1. AgF6NiSc in P-31c: r2SCAN+U net moment 0.22 μB/atom
2. F4MgMn in P2/c: r2SCAN+U density 3.65 g/cm³, energy above competing phases 7 meV/atom
3. Bi2Ti2O7 in P41212: r2SCAN+rVV10 density 7.42 g/cm³, energy above competing phases 35 meV/atom, cohesive energy 5.63 eV/atom
4. As2Ba2OSr2 in I4/mmm: r2SCAN+rVV10 energy above hull 0.0 meV/atom, cohesive energy 4.39 eV/atom, density 4.99 g/cm³
5. (131) SSc2Se2 surface in C2/m, S-terminated, with Sc4Se4 beneath, from the bulk band edges: HSE06 surface electron affinity 4.21 eV
6. Be3Pd2Rh in P4/mmm: r2SCAN density 8.69 g/cm³, energy above competing phases -1 meV/atom, cohesive energy 4.83 eV/atom, states at Fermi level 0.13 per eV per atom
7. Hf2S5SeTi in P3m1, lattice parameters set to Hf2SnS5Se values: HSE06+D3(BJ) calculated band gap 0.96 eV
8. CGe7 in Cm: vdW-DF3-opt2 density of states within about 0.2 eV of the Fermi level 0.146 states/eV per atom
9. GeTa3 in P42/n, T/K = 300: r2SCAN frequency below which heat is carried in 100 nm grains (50%) 63 cm-1, frequency below which heat is carried in 100 nm grains (90%) 115 cm-1
10. BaUSi2O8 in Cmcm: r2SCAN nearest neighbours (Si–O) 1.60 Å, nearest neighbours (U–O) 1.81 Å, nearest neighbours (Ba–O) 2.91 Å
11. GaSi3Sr4 in Pmm2: r2SCAN+rVV10 volume 28.2 Å³/atom
12. (301) CoFeTi surface in Imma: r2SCAN work function 3.96 eV